Simulation summary

r2SCAN+rVV10 predicts that monoclinic MgSb2S4 (C2/m) has a slope of Eg versus pressure of -145 meV/GPa, a calculated volume deformation potential of the band gap aV of 3.52 eV, a calculated logarithmic volume derivative of the minimum direct bandgap of 1.29 eV and an inverse volume compressibility of 24.3 GPa.
r²SCAN predicts that M'-LuTaO4 (P2/c) (at 300 K) has a κ_lat (a axis) of 5.5 W/(m K), a LTC along the b-axis of 3.0 W/(m K) and a c-axis lattice thermal conductivity of 5.8 W/(m K).